Calculated properties

TiNb2C3 (space group C2/m) by anisotropic Eliashberg theory in r2SCAN → superconducting temperature by anisotropic Eliashberg theory in r2SCAN 8.2 K